Simulation summary

* KZn4SbO3 [P-6m2]: PBE volume of the conventional unit cell 167.3 Å³, number of atoms in the cell 9
* zirconium silicate [F-43m]: r2SCAN+D3(BJ)-ATM volume of the unit cell (Z = 4) 558.3 Å³